DFT results

PBE run on CrAlB3 in Cm finished: unit cell volume (Z = 2) = 91.90 Å³, volume per atom = 9.190 Å³
rMS-RPBEl run on Ba3La in I4/mmm, tetragonal finished: volume of the conventional unit cell = 454.9 Å³, number of formula units Z = 2